DFT results

Within r2SCAN+rVV10, Ge4S5 (space group C2/m) is found to have a total magnetic moment of 0.00 μB/formula unit.

FePt2Ni (space group P4/mmm) was studied in GGA-PBE, where its total magnetic moment equals 4.74 μB/formula unit.

Zn3(SeH)2Se2 (space group Fdd2) was studied in r2SCAN+rVV10, where its total magnetic moment equals 0.00 μB/formula unit.

Within HISS, BaMn2Bi2 (space group I4/mmm) is found to have a total magnetic moment of 0.00 μB/formula unit.

Mn4Zn3Pd (space group Im-3m) was studied in AM05, where its total magnetic moment equals 0.00 μB/formula unit.

ScHfFeCo (space group F-43m) was studied in r²SCAN, where its total magnetic moment equals 0.00 μB/formula unit.

Within rVV10, VSTe (space group P3m1) (remark: other calculations of this phase find no net moment) is found to have a total magnetic moment of 1.03 μB/formula unit.

Within PBEsol+SOC, Mn2CoGe (space group F-43m) (remark: doubtful) is found to have a total magnetic moment of 2.93 μB/formula unit.